GGA-PBEsol predicts that Os (P63/mmc) (at 6 GPa) has a change in volume of -1.335 %. GGA-PBEsol gives hexagonal NiS (at 5 GPa) a change in volume of -2.890 %. GGA-PBEsol gives Hf2N2S (P-3m1) (at 9 GPa) a change in volume of -4.435 %. GGA-PBEsol predicts that trigonal YOF (at 5 GPa) has a change in volume of -3.107 %. r2SCAN meta-GGA predicts that CaC2-I (I4/mmm) (at 15 GPa) has a change in volume of -16.12 %. GGA-PBEsol predicts that hcp Mg (at 6 GPa) has a change in volume of -11.80 %. GGA-PBEsol predicts that zincite (ZnO) (at 12 GPa) has a change in volume of -6.734 %. GGA-PBEsol gives delafossite InCuO<sub>2</sub> (R-3m) (at 9 GPa) a change in volume of -6.084 %.